Simulation summary

r2SCAN+rVV10 run on ordered AlSb0.25As0.75 (#215), Vac_{Sb}⁰, Sb-rich limit finished: unrelaxed formation energy = 4.12 eV, change of net moment = 1 μB
r2SCAN meta-GGA run on Ca10(AsO4)6Se (P-3) finished: vibrational free energy (50 K) = 67 meV/atom, vibrational free energy (100 K) = 65 meV/atom, vibrational free energy (200 K) = 54 meV/atom, vibrational free energy (298 K) = 36 meV/atom, vibrational free energy (600 K) = -56 meV/atom, vibrational free energy (1000 K) = -233 meV/atom
HSE06 hybrid DFT run on ordered W0.875Mo0.125Te2 (#187) finished: computed band gap = 1.42 eV
r2SCAN meta-GGA run on Fe4Zn (#69) finished: unscreened plasma energy of free electrons = 6.28 eV, least unscreened plasma energy over polarisations = 5.46 eV, lowest plasmon = 15.44 eV, plasmonic quality −ε1/ε2 at 633 nm = 0.32, sunlight absorbed by an opaque piece = 36 %, daylight through a 10 nm film = 27 %
r2SCAN meta-GGA run on La3AlSn (#12) finished: states at the Fermi level per eV per atom of its element (La 5d) = 0.64, states at the Fermi level per eV per atom of its element (La 4f) = 0.057, states at the Fermi level per eV per atom of its element (Al 3p) = 0.23, states at the Fermi level per eV per atom of its element (Sn 5s) = 0.010, states at the Fermi level per eV per atom of its element (Sn 5p) = 0.21
r2SCAN meta-GGA run on ScRh4In3 (#139), (101)-oriented surface, terminated by a half-occupied layer of In over Rh, In, Rh and Sc finished: surface energy = 1.73 J/m2
r2SCAN meta-GGA run on La2ScFeO6 (P-6m2) finished: hole mass (harmonic mean over directions) = 1.257 m_e, largest spin moment on one atom = 4.053 μB
BEEF-vdW run on PtNi2Ge3 (#123) finished: lowest optical phonon at the zone centre (negative if imaginary) = 26.36 cm⁻¹
r2SCAN+rVV10 run on a-Al0.65Si0.13Hf0.12Sr0.1O1.575 (remark: a learned potential made the glass) finished: mean Born charge (Al) = 2.75 e, mean Born charge (Hf) = 4.43 e, mean Born charge (O) = -1.89 e, mean Born charge (Si) = 3.21 e, mean Born charge (Sr) = 2.49 e
r2SCAN meta-GGA run on FeCoNi2 (#139) finished: interband ε2 (3 eV) = 19, interband ε2 (5 eV) = 4.8
r2SCAN+rVV10 run on a-Ti0.66Hf0.19Y0.15O1.925 (remark: a learned potential made the glass) finished: electronic dielectric constant = 5.18, static dielectric constant = 27.8
r2SCAN+rVV10 with HSE06 band edges run on W(110) on an InTaO4(010) (wolframite type) substrate finished: electron barrier = 1.00 eV
r2SCAN meta-GGA run on K2LiP (R3m) finished: lattice constant a = 4.760 Å, density = 1.721 g/cm³, mean distance to the nearest neighbour = 2.999 Å
r2SCAN+rVV10 run on Fr2Rb2CuO2 (#12) finished: absorption of a small sphere in water (400 to 700 nm) = 6.8 μm²/μm³, absorption of a small sphere in water (700 to 1350 nm) = 11 μm²/μm³
r2SCAN+U run on perovskite dysprosium orthoferrite, (100)-oriented surface, terminated by 2 O over Dy finished: surface energy = 1.41 J/m2
r2SCAN meta-GGA run on Sr6Zn5 (#71) finished: shear modulus = 16.0 GPa, Young's modulus = 39.2 GPa, Poisson ratio = 0.23, density = 4.02 g/cm³, hydrostatic bulk modulus = 24.2 GPa, universal anisotropy index = 0.08
r2SCAN meta-GGA run on SrBeGeO4 (#9) finished: net magnetic moment = 0.00 μB/atom
r2SCAN meta-GGA run on natisite-type lithium titanium silicate finished: volume = 10.1 Å³/atom
Meep, on r2SCAN run on MnPtAl (#194) finished: wire-grid extinction ratio at 365 nm = 23.1 dB, wire-grid transmittance at 365 nm = 65 %
r2SCAN meta-GGA run on barium orthogermanate (#14) finished: rms displacement along one axis at 0 K (Ba) = 0.039 Å, rms displacement along one axis at 0 K (Ge) = 0.037 Å, rms displacement along one axis at 0 K (O) = 0.067 Å
r2SCAN meta-GGA run on Pd2CuAl3 (#164) finished: quadrupole coupling size (Cu) = 1.97 MHz, highest NQR line (Cu) = 0.983 MHz
r2SCAN meta-GGA run on AgRhS2 (#11) finished: bulk modulus = 98 GPa
r2SCAN meta-GGA run on BaSrAuGe2Si (#69) finished: resistivity times mean free path along worst axis = 140 ×10⁻¹⁶ Ω m²
DFT (PBEsol) run on Ba2SrAlO (P4/mmm) finished: formation energy = -1.13 eV/atom